DFT results

1. half-Heusler HfCoBi: DFT (PBEsol) hole effective mass (harmonic mean over directions) 0.394 m₀, Voigt–Reuss–Hill shear modulus 72.23 GPa, isotropic Young's modulus in the Voigt–Reuss–Hill (VRH) scheme 184.4 GPa, C11 264.2 GPa, C12 74.57 GPa
2. ZrSe2O6 in P-3m1, -1.5% biaxial strain in the (0001) plane: r2SCAN+D3(BJ) hole effective mass (harmonic mean over directions) 2.082 m₀, elastic strain energy 4.321 meV per atom, mean in-plane stress (negative in compression) -2.817 GPa
3. CsGeO6I in P312: DFT (PBEsol) (remark: doubtful) hole effective mass (harmonic mean over directions) 2.909 m₀
4. ZrSi5C6 in P-4m2: HLE17 hole effective mass (harmonic mean over directions) 0.703 m₀
5. NaGeCl3 in R3c: GAM hole effective mass (harmonic mean over directions) 1.187 m₀, Voigt–Reuss–Hill shear modulus 3.99 GPa, isotropic Young's modulus in the Voigt–Reuss–Hill (VRH) scheme 10.43 GPa, C11 15.07 GPa, C12 8.06 GPa
6. Ba4Si5Ge3 in R3: r2SCAN meta-GGA (remark: doubtful: the gap is so narrow that the bands may be inverted) hole effective mass (harmonic mean over directions) 0.200 m₀
7. cinnabar-type mercury oxide, -1.5% biaxial strain in the (10-10) plane: vdW-DF-C09 (remark: doubtful) hole effective mass (harmonic mean over directions) 0.997 m₀
8. K2TeBr4I2 in C2/m: vdW-DF-cx hole effective mass (harmonic mean over directions) 1.496 m₀
9. AuPF6 in Fm-3m: r2SCAN meta-GGA (remark: doubtful) hole effective mass (harmonic mean over directions) 4.455 m₀
10. KNa2SbSeS3 in Cm: DFT (PBEsol) hole effective mass (harmonic mean over directions) 1.395 m₀
11. B2S3 in P3121: r2SCAN meta-GGA (remark: doubtful) hole effective mass (harmonic mean over directions) 2.787 m₀
12. AgZnSbO4 in I-4: r2SCAN meta-GGA (remark: doubtful) hole effective mass (harmonic mean over directions) 2.577 m₀
13. Ca3Nb2O8 in C2/m: MVS (remark: doubtful) hole effective mass (harmonic mean over directions) 2.491 m₀
14. MgNa2SiSe4 in I-42m: DFT (PBEsol) hole effective mass (harmonic mean over directions) 1.075 m₀, Voigt–Reuss–Hill shear modulus 4.41 GPa, isotropic Young's modulus in the Voigt–Reuss–Hill (VRH) scheme 12.69 GPa, C11 39.53 GPa, C12 33.90 GPa
15. ZrSn5N8 in R-3m: GLLB-SC (remark: doubtful) hole effective mass (harmonic mean over directions) 1.098 m₀
16. Cd4Bi6O13 in Amm2: DFT-LDA hole effective mass (harmonic mean over directions) 1.521 m₀
17. krypton in P63/mmc, at 0.5 GPa: r2SCAN+D3(BJ) hole effective mass (harmonic mean over directions) 1.882 m₀
18. AgAlPbSe4 in I-4: r2SCAN meta-GGA hole effective mass (harmonic mean over directions) 0.268 m₀
19. Pb4S2SeTe in C2/m: r2SCAN meta-GGA (remark: doubtful) hole effective mass (harmonic mean over directions) 0.143 m₀
20. Al3Se2S in P3m1: r2SCAN+D3(BJ) hole effective mass (harmonic mean over directions) 0.565 m₀, Voigt–Reuss–Hill shear modulus 19.55 GPa, isotropic Young's modulus in the Voigt–Reuss–Hill (VRH) scheme 48.80 GPa, C11 108.1 GPa, C12 28.97 GPa
21. Rb2ThSnS4 in P2/m: MGGAC (remark: doubtful) hole effective mass (harmonic mean over directions) 0.597 m₀
22. NaHTe in C2: PBEsol+SOC (remark: doubtful) hole effective mass (harmonic mean over directions) 0.835 m₀
23. C2H18CdN2O12S2 in P-1, +1.6% biaxial strain in the (001) plane: r2SCAN+D3(BJ) (remark: doubtful) hole effective mass (harmonic mean over directions) 4.138 m₀
24. Y2H2TeSe3 in Pm: GLLB-SC hole effective mass (harmonic mean over directions) 0.493 m₀
25. ScBiS3 in R3c: r2SCAN meta-GGA hole effective mass (harmonic mean over directions) 0.987 m₀
26. MgSiO3 in P21/c: r2SCAN+D3(BJ) hole effective mass (harmonic mean over directions) 5.613 m₀
27. Ra2ZnSeO6 in Fm-3m: HSE06 hybrid DFT (remark: doubtful) hole effective mass (harmonic mean over directions) 3.739 m₀
28. Sb2SeS2, two-dimensional structure, +3% biaxial strain in its plane: DFT (PBEsol) hole effective mass (harmonic mean over directions) 0.770 m₀, elastic strain energy 6.882 meV per atom, mean normal membrane stress (tension positive) 0.875 N/m
29. CF2OS in P21/c: r2SCAN+D3(BJ) (remark: doubtful) hole effective mass (harmonic mean over directions) 3.462 m₀
30. La3AlO6 in R-3, at 9 GPa: DFT (PBEsol) hole effective mass (harmonic mean over directions) 1.289 m₀
31. Cd2Al2O5 in R3m: r2SCAN meta-GGA hole effective mass (harmonic mean over directions) 2.638 m₀
32. YBiOS2 in Ima2: r2SCAN+D3(BJ) hole effective mass (harmonic mean over directions) 0.633 m₀